Within Boltzmann equation in r²SCAN, CeNiPb [F-43m] (temperature: 300) is found to have a mean lattice thermal conductivity in r2SCAN at 300 K of 7.31 W/(m K), a lattice thermal conductivity in its worst direction at 300 K by the Boltzmann equation in r2SCAN of 7.31 W/(m K), a ratio of the best direction's lattice thermal conductivity to the worst's at 300 K by the Boltzmann equation in r2SCAN of 1.00, a mean width of the phonons, as a share of their frequency, at 300 K by the Boltzmann equation in r2SCAN of 0.95 % and a share of the lattice thermal conductivity that is tunnelling between modes at 300 K by the Boltzmann equation in r2SCAN of 1.39 %.
ScGaO3 [C2/m] (temperature: 300) was studied in Boltzmann equation in r²SCAN, where its mean lattice thermal conductivity in r2SCAN at 300 K equals 21.9 W/(m K), its lattice thermal conductivity in its worst direction at 300 K by the Boltzmann equation in r2SCAN equals 15.35 W/(m K), its ratio of the best direction's lattice thermal conductivity to the worst's at 300 K by the Boltzmann equation in r2SCAN equals 2.09, its mean width of the phonons, as a share of their frequency, at 300 K by the Boltzmann equation in r2SCAN equals 0.99 % and its share of the lattice thermal conductivity that is tunnelling between modes at 300 K by the Boltzmann equation in r2SCAN equals 1.34 %.
Within Boltzmann equation in r²SCAN, Cs2GeSi [I-4c2] (temperature: 300) is found to have a mean lattice thermal conductivity in r2SCAN at 300 K of 0.31 W/(m K), a lattice thermal conductivity in its worst direction at 300 K by the Boltzmann equation in r2SCAN of 0.28 W/(m K), a ratio of the best direction's lattice thermal conductivity to the worst's at 300 K by the Boltzmann equation in r2SCAN of 1.15, a mean width of the phonons, as a share of their frequency, at 300 K by the Boltzmann equation in r2SCAN of 6.30 % and a share of the lattice thermal conductivity that is tunnelling between modes at 300 K by the Boltzmann equation in r2SCAN of 39.00 %.
Within Boltzmann equation in r²SCAN, Ge3O8Zn2 [C2/m] (temperature: 300) is found to have a mean lattice thermal conductivity in r2SCAN at 300 K of 14.0 W/(m K), a lattice thermal conductivity in its worst direction at 300 K by the Boltzmann equation in r2SCAN of 11.05 W/(m K), a ratio of the best direction's lattice thermal conductivity to the worst's at 300 K by the Boltzmann equation in r2SCAN of 1.54, a mean width of the phonons, as a share of their frequency, at 300 K by the Boltzmann equation in r2SCAN of 1.70 % and a share of the lattice thermal conductivity that is tunnelling between modes at 300 K by the Boltzmann equation in r2SCAN of 2.57 %.